Calculated properties

Within DFT-LDA, AgAuSrBa [F-43m, cubic] is found to have a volume of 28 Å³ per atom.